{"compound": "C12H9N5PtS2", "space_group": "P-1, #2", "method": "r2SCAN+rVV10", "Bader volume averaged over Pt sites [Å^3]": 21.4, "Bader volume averaged over C sites [Å^3]": 10.3, "Bader volume averaged over N sites [Å^3]": 16.2, "Bader volume averaged over H sites [Å^3]": 5.7, "Bader volume averaged over S sites [Å^3]": 25.7}
{"compound": "KPOF5", "space_group": "P-1, #2", "method": "HSE", "theoretical min. direct gap [eV]": 6.73}
{"compound": "Ba12MgAg6", "space_group": "Im-3, #204", "method": "r²SCAN", "theoretical band gap E_g [eV]": 0.00}
{"compound": "As24Te76 glass", "method": "r2SCAN+D3", "remark": "a learned potential made the glass", "ΔE_form [eV atom⁻¹]": 0.121}
{"compound": "Ca3MnFe2O8", "space_group": "P21, #4", "method": "r2SCAN+U", "formation enthalpy [eV atom⁻¹]": -2.49}
{"compound": "BaGeIrO6", "space_group": "P312, #149", "system": "at 600 K", "method": "r²SCAN", "a-axis κ_ph within one 100 nm crystallite [W/m-K]": 2.8, "κ_L along b in a single 100 nm grain [W/m-K]": 2.8, "phonon thermal conductivity in the c direction inside one 100 nm grain [W/m-K]": 1.4}
{"compound": "RbAgPuSe2S", "space_group": "P21/m, #11", "method": "r2SCAN+rVV10", "Rb 4p electron count per atom (filled states)": 6.0, "occupied Rb 4p band centre relative to E_F [eV]": -10.84, "Ag 4d electron count per atom (filled states)": 9.8, "occupied Ag 4d band centre relative to E_F [eV]": -3.87, "Pu 6d electron count per atom (filled states)": 2.4, "Pu 5f electron count per atom (filled states)": 5.1}
{"compound": "chalcopyrite AgGaS2", "space_group": "I-42d", "method": "r2SCAN+rVV10", "magnetization M [μ_B/atom]": 0.00}
{"compound": "C5H10N2O2", "space_group": "P21/c, #14", "method": "r2SCAN+rVV10", "energy offset between the first and second valence bands [eV]": 0.00}
{"compound": "Na2Si3O7·H2O", "space_group": "P21/c", "method": "r²SCAN", "m* of holes at 7° from the c-axis [mₑ]": 45}
{"compound": "chalcopyrite CuInS2", "space_group": "I-42d", "system": "holes", "method": "HSE06 + spin-orbit coupling", "S at carrier concentration 1e+18 cm⁻³ and T = 600 K [μV/K]": 689, "S at carrier concentration 1e+19 cm⁻³ and T = 600 K [μV/K]": 491, "S at carrier concentration 1e+20 cm⁻³ and T = 600 K [μV/K]": 295, "S at carrier concentration 1e+21 cm⁻³ and T = 600 K [μV/K]": 122}
{"compound": "Sr2PdPtP2", "space_group": "Pc", "method": "MACE-MPA-0 (machine-learned potential)", "atomic volume [Å3/atom]": 21.9}
{"compound": "Mg2Sc3Cu", "space_group": "P4/mmm, #123", "method": "MACE-MPA-0 (machine-learned potential)", "formation enthalpy [eV atom⁻¹]": -0.10}
{"compound": "Zn2Sn2Sb3As", "space_group": "C2, #5", "system": "n-type conduction", "method": "r2SCAN + spin-orbit coupling", "remark": "The undoped crystal's own electrons and holes change the coefficient by 10 μV/K or more up to 10¹⁸ per cm³ at 300 K, up to 10¹⁹ at 600 K and up to 10¹⁹ at 900 K, and the second set's often at heavier doping and lower temperature too. Those values hang on the gap, and on giving electrons and holes the same relaxation time. r2SCAN usually makes a gap too narrow. HSE06 gives these bands a gap of 0.35 eV", "S at carrier concentration 1e+20 cm⁻³ and T = 600 K [μV/K]": -99}
{"compound": "Al6PAs2Sb3", "space_group": "P3m1", "system": "+0.75% biaxial strain in the (0001) plane", "method": "SCAN+rVV10", "atomic volume [Å3/atom]": 25.7}
{"compound": "SrGa4O7", "space_group": "Pmn21, #31", "method": "r²SCAN", "nearest-neighbour bond length d(Ga–O) [Å]": 1.81, "nearest-neighbour bond length d(Sr–O) [Å]": 2.37}
{"compound": "Ba2AgSb", "space_group": "Fm-3m, #225", "method": "r2SCAN+rVV10", "B_0 [GPa]": 33}
{"compound": "La2Ni4CuSb3", "space_group": "P-4m2, #115", "method": "r²SCAN", "ρ_calc [g/cm³]": 8.17}
{"compound": "MnInAlS4", "space_group": "I-4, #82", "method": "r²SCAN", "atomic volume [Å3/atom]": 23.2}
{"compound": "Li3N", "space_group": "Pm-3m, #221", "system": "+2% uniaxial strain along [001]", "method": "vdW-DF-cx", "strain energy [meV per atom]": 1.817, "axial stress under uniaxial loading (tensile positive) [GPa]": 1.937}
{"compound": "Ni7GaAs2", "space_group": "I4/mmm, #139", "method": "r²SCAN", "interband ε_2 at 0.5 eV": 56, "interband ε_2 at 0.75 eV": 46, "interband ε_2 at 1 eV": 63, "interband ε_2 at 1.25 eV": 42, "interband ε_2 at 1.5 eV": 30, "interband ε_2 at 2 eV": 18}
{"compound": "Li3Sr3Ni4N4", "space_group": "Immm", "system": "(103) surface, no spin", "method": "DFT-LDA", "specific surface energy [J m⁻²]": 0.92}
{"compound": "Zr4Ru7As6", "space_group": "Im-3m", "method": "r²SCAN", "remark": "metallic, and in good metals electrons carry most of the heat", "B/G ratio": 2.16, "speed of longitudinal sound waves [km s⁻¹]": 5.94, "transverse wave speed c_T [km s⁻¹]": 3.18, "v_m [km s⁻¹]": 3.55, "Debye temperature [K]": 421, "κ_min [W/m-K]": 1.1}
{"compound": "Y2Cu4Pb5", "space_group": "I4/mmm, #139", "method": "r²SCAN", "formation enthalpy [eV atom⁻¹]": -0.14}